{"formula": "monoclinic AgAlP2S6", "sg": "C2, No. 5", "xc": "HSE", "electronic permittivity": 5.71, "refractive index": 2.39, "birefringence": 0.521, "reflectance below the gap": 0.168, "electronic polarisability [Å³ per formula unit]": 29.6}
{"formula": "4H-SiC", "case": "(N_i + O_C) complex", "xc": "HSE", "remark": "O_C–N_i(0) can rearrange into a lower defect; O_C–N_i can rearrange into a lower defect; N_i can rearrange into a lower defect", "binding energy (positive if they attract) (O_C(+1) + N_i(-1) → O_C–N_i(0)) [eV]": 2.91}
{"formula": "tetragonal BaLaFeO4", "sg": "I4mm, No. 107", "xc": "r2SCAN+U", "bulk over shear modulus": 1.88, "longitudinal sound speed [km/s]": 5.50, "transverse sound speed [km/s]": 3.07, "mean sound speed [km/s]": 3.41, "Debye temperature [K]": 417, "minimum lattice thermal conductivity [W/(m K)]": 1.1}
{"formula": "monoclinic MgHfSiO5", "sg": "Cc, No. 9", "xc": "r²SCAN", "lattice constant a [Å]": 7.019, "lattice constant b [Å]": 8.280, "lattice constant c [Å]": 7.362, "density [g/cm³]": 5.297, "mean distance to the nearest neighbour [Å]": 1.762, "β of the conventional cell [°]": 114.3}
{"formula": "tetragonal CaAl2Te4", "sg": "I422, No. 97", "case": "(110) plane strained biaxially by +2%", "xc": "HSE", "calculated smallest direct gap [eV]": 2.160, "hole mass (harmonic mean over directions) [m_e]": 0.496, "energy relative to the unstrained cell [meV/atom]": 5.203, "mean in-plane stress, positive in tension [GPa]": 1.299}
{"formula": "rhombohedral NaRhF6", "sg": "R-3, No. 148", "case": "(0001) plane strained biaxially by -0.5%", "xc": "r²SCAN", "remark": "doubtful: the cell may not be fully relaxed", "energy relative to the unstrained cell [meV/atom]": 0.223}
{"formula": "diopside-type CaMgGe2O6", "case": "(010)-oriented surface, outermost layer MgO2, subsurface CaO2", "xc": "r²SCAN", "surface energy [J/m2]": 0.87}
{"formula": "AlB4N5", "sg": "Imm2", "case": "at 12 GPa", "xc": "GGA-PBEsol", "lowest optical phonon at the zone centre (negative if imaginary) [cm⁻¹]": 291.1, "mean lattice thermal conductivity at 300 K [W/(m K)]": 245.5, "mean lattice thermal conductivity at 300 K with a single isotope of each element [W/(m K)]": 280.1}
{"formula": "glassy arsenic-tellurium-selenium (6 at.% As, 36 at.% Te and 58 at.% Se)", "xc": "r2SCAN with HSE06's shift", "remark": "a learned potential made the glass", "refractive index at 1550 nm": 3.641}
{"formula": "monoclinic Ce5ThN6", "sg": "C2/m, No. 12", "xc": "HSE", "sizes of the largest moments within atomic spheres (Ce) [μB]": 0.90}
{"formula": "orthorhombic Ca3MgO4", "sg": "Cmmm, No. 65", "xc": "r²SCAN", "mean longitudinal polar phonon [meV]": 68}
{"formula": "ThCr2Si2-type SrCo2P2", "sg": "I4/mmm, No. 139", "xc": "r²SCAN", "reflectance (450 nm) [%]": 35, "reflectance (550 nm) [%]": 42, "reflectance (633 nm) [%]": 43, "reflectance (650 nm) [%]": 45}
{"formula": "rhombohedral Cs2Zr(BO3)2", "sg": "R-3m, No. 166", "xc": "r2SCAN+rVV10", "gap slope with pressure [meV/GPa]": -13.3, "calculated gap slope with log volume [eV]": 0.50, "calculated least direct gap slope with log volume [eV]": 0.50, "hydrostatic bulk modulus [GPa]": 37.3}
{"formula": "NaLiRuCl6", "sg": "P-31c", "xc": "r²SCAN", "energy above hull [meV/atom]": 15, "cohesive energy [eV/atom]": 3.19, "density [g/cm³]": 2.76}
{"formula": "Ba3LuIr2O9", "sg": "P63/mmc", "xc": "r²SCAN", "states at the Fermi level per eV per atom of its element (Ba 5d)": 0.044, "states at the Fermi level per eV per atom of its element (Lu 5d)": 0.020, "states at the Fermi level per eV per atom of its element (Lu 4f)": 0.017, "states at the Fermi level per eV per atom of its element (Ir 5d)": 0.98, "states at the Fermi level per eV per atom of its element (O 2p)": 0.22}
{"formula": "orthorhombic RbCaPbF7", "sg": "Cmcm, No. 63", "xc": "r²SCAN", "hole mass (along b) [m_e]": 8.0, "hole mass (along a) [m_e]": 17}
{"formula": "RbLiZnF6", "sg": "P312", "case": "-1.5% uniaxial strain along [0001]", "xc": "GGA-PBEsol", "lowest optical phonon at the zone centre (negative if imaginary) [cm⁻¹]": 61.60}
{"formula": "hexagonal Hf6VAs2", "sg": "P-62m, No. 189", "xc": "r²SCAN", "states at the Fermi level per eV per atom of its element (Hf 5d)": 0.71, "states at the Fermi level per eV per atom of its element (V 3d)": 1.21, "states at the Fermi level per eV per atom of its element (As 4s)": 0.006, "states at the Fermi level per eV per atom of its element (As 4p)": 0.076}
{"formula": "D03 TbMg3", "xc": "r²SCAN", "states at the Fermi level [per eV per atom]": 0.45}
{"formula": "glassy gallium-antimony-tellurium (8 at.% Ga, 24 at.% Sb and 68 at.% Te)", "xc": "a learned potential", "density [g/cm³]": 5.858, "number density [atoms/nm³]": 29.020, "mean coordination": 3.014}
{"formula": "monoclinic Sc3IrC4", "sg": "C2/m, No. 12", "case": "(110)-oriented surface", "xc": "r²SCAN", "work function [eV]": 3.60}
{"formula": "CuSe", "sg": "Cmcm", "case": "(001) surface, ending in Se over Cu", "xc": "r²SCAN", "work function [eV]": 5.76}
{"formula": "cubic La6Mg22Al", "sg": "Fm-3m, No. 225", "xc": "r²SCAN", "states at the Fermi level [per eV per atom]": 0.84}
{"formula": "cubic Pr6Mg23C", "sg": "Fm-3m, No. 225", "xc": "r²SCAN", "remark": "metallic, and in good metals electrons carry most of the heat", "bulk over shear modulus": 1.64, "longitudinal sound speed [km/s]": 4.94, "transverse sound speed [km/s]": 2.86, "mean sound speed [km/s]": 3.18, "Debye temperature [K]": 323, "minimum lattice thermal conductivity [W/(m K)]": 0.69}